Task: estimate the r2SCAN result for orthorhombic Al2VTi2 (space group Amm2, #38).
Answer: V_zz at the V nucleus 0.96 ×10²¹ V/m², asymmetry parameter η of the V EFG tensor 0.25, absolute value of the nuclear quadrupole coupling constant of vanadium 1.20 MHz and position of the highest-frequency peak in the vanadium NQR spectrum 0.256 MHz

Q: What does r2SCAN give for orthorhombic PdNiCe2Ge4 (space group Amm2, #38)?
A: The V_zz at the Ni nucleus is -1.50 ×10²¹ V/m², the asymmetry parameter η of the Ni EFG tensor is 0.52, the absolute value of the nuclear quadrupole coupling constant of nickel is 5.86 MHz, the position of the highest-frequency peak in the nickel NQR spectrum is 3.06 MHz, the V_zz at the Pd nucleus is -2.15 ×10²¹ V/m² and the asymmetry parameter η of the Pd EFG tensor is 0.20.

Task: estimate the r2SCAN+rVV10 result for C12H8FeN2 (space group P21/m).
Answer: V_zz at the N nucleus -7.94 ×10²¹ V/m², asymmetry parameter η of the N EFG tensor 0.29, absolute value of the nuclear quadrupole coupling constant of nitrogen 3.92 MHz, position of the highest-frequency peak in the nitrogen NQR spectrum 3.23 MHz, V_zz at the Fe nucleus 10.3 ×10²¹ V/m² and asymmetry parameter η of the Fe EFG tensor 0.09

Q: What does r2SCAN give for triclinic AgSn4P6O24 (space group P-1, #2)?
A: The V_zz at the Ag nucleus is 13.2 ×10²¹ V/m² and the asymmetry parameter η of the Ag EFG tensor is 0.97.

Q: What does r2SCAN give for monoclinic Sn2Ni3Sr (space group C2/m, #12)?
A: The V_zz at the Sr nucleus is -5.90 ×10²¹ V/m², the asymmetry parameter η of the Sr EFG tensor is 0.31, the absolute value of the nuclear quadrupole coupling constant of strontium is 43.5 MHz and the position of the highest-frequency peak in the strontium NQR spectrum is 7.19 MHz.

Task: estimate the r2SCAN result for monoclinic Y4CPSe2 (space group P2/m, #10).
Answer: V_zz at the C nucleus 0.14 ×10²¹ V/m², asymmetry parameter η of the C EFG tensor 0.94, V_zz at the P nucleus 0.55 ×10²¹ V/m² and asymmetry parameter η of the P EFG tensor 0.12

Task: estimate the r2SCAN result for tetragonal Pd15Mn4Sc (space group P4/mmm, #123).
Answer: V_zz at the Sc nucleus -0.12 ×10²¹ V/m², asymmetry parameter η of the Sc EFG tensor 0.00, absolute value of the nuclear quadrupole coupling constant of scandium 0.651 MHz and position of the highest-frequency peak in the scandium NQR spectrum 0.140 MHz

Task: estimate the r2SCAN result for orthorhombic Ga5Rh6Zr (space group Cmmm, #65).
Answer: V_zz at the Zr nucleus -0.24 ×10²¹ V/m², asymmetry parameter η of the Zr EFG tensor 0.37, absolute value of the nuclear quadrupole coupling constant of zirconium 1.01 MHz and position of the highest-frequency peak in the zirconium NQR spectrum 0.297 MHz

Q: What does r2SCAN+U give for cubic W4BaO12 (space group Im-3m, #229)?
A: The V_zz at the Ba nucleus is 0.00 ×10²¹ V/m², the V_zz at the W nucleus is -4.95 ×10²¹ V/m², the asymmetry parameter η of the W EFG tensor is 0.00, the V_zz at the O nucleus is 3.78 ×10²¹ V/m², the asymmetry parameter η of the O EFG tensor is 0.32 and the absolute value of the nuclear quadrupole coupling constant of oxygen is 2.34 MHz.

Task: estimate the r2SCAN result for orthorhombic Y4CS3 (space group Cmmm, #65).
Answer: V_zz at the C nucleus 0.13 ×10²¹ V/m² and asymmetry parameter η of the C EFG tensor 0.48

Q: What does r2SCAN give for tetragonal NiMnCaAs2 (space group I-4m2, #119)?
A: The V_zz at the Ca nucleus is -0.15 ×10²¹ V/m², the asymmetry parameter η of the Ca EFG tensor is 0.00, the absolute value of the nuclear quadrupole coupling constant of calcium is 0.152 MHz, the position of the highest-frequency peak in the calcium NQR spectrum is 0.033 MHz, the V_zz at the Mn nucleus is 1.91 ×10²¹ V/m² and the asymmetry parameter η of the Mn EFG tensor is 0.00.

Q: What does r2SCAN+U give for cubic Mn4SrF12 (space group Im-3m, #229)?
A: The V_zz at the Sr nucleus is 0.00 ×10²¹ V/m², the V_zz at the Mn nucleus is -1.51 ×10²¹ V/m², the asymmetry parameter η of the Mn EFG tensor is 0.00, the absolute value of the nuclear quadrupole coupling constant of manganese is 12.0 MHz, the position of the highest-frequency peak in the manganese NQR spectrum is 3.61 MHz and the V_zz at the F nucleus is 11.3 ×10²¹ V/m².